## orthorhombic Li3RbBr4 (Cmc21, no. 36)
r²SCAN+rVV10 results
unit cell volume: 911.4 Å³
number of formula units Z: 4
volume per atom: 28.48 Å³

## Cs2PtH4 (P42/mnm)
r2SCAN results
unit cell volume (14 atoms): 337.4 Å³

## Th2PPo (R-3m)
r²SCAN+rVV10 results
unit-cell volume (hexagonal axes): 350.2 Å³
number of atoms in the cell: 12

## Mn2Fe2PdNi5 (Pmmm)
SevenNet-l3i5 (machine-learned potential) results
unit cell volume: 118.3 Å³
number of atoms in the cell: 10

## monoclinic NbInS4 (P2/c, no. 13)
r²SCAN+D3(BJ)-ATM results
cell volume V (12 atoms): 256.8 Å³

## monoclinic NaCs5Br6 (C2/m, no. 12)
r²SCAN+rVV10 results
conventional cell volume (24 atoms): 1033 Å³

## cubic perovskite SnCaO3
PBE results
volume of the conventional unit cell: 67.24 Å³
number of formula units Z: 1
volume per atom: 13.45 Å³

## tetragonal Zr2NbSiO8 (I-4, no. 82)
PBEsol results
volume of the conventional unit cell (24 atoms): 251.2 Å³

## tetragonal PtNiBiO6 (P42nm, no. 102)
r²SCAN+U results
unit cell volume: 209.3 Å³
number of formula units Z: 2

## monoclinic NbTaS5 (P2/m, no. 10)
MACE-MPA-0 (machine-learned potential) results
unit cell volume: 371.1 Å³
number of formula units Z: 2

## tetragonal Pt6CoCr (P4/mmm, no. 123)
r2SCAN results
volume of the conventional unit cell (8 atoms): 117.2 Å³
volume per atom: 14.65 Å³

## orthorhombic MnGd3B7 (Cmcm, no. 63)
PBE+U results
unit cell volume: 520.1 Å³
number of formula units Z: 4
volume per atom: 11.82 Å³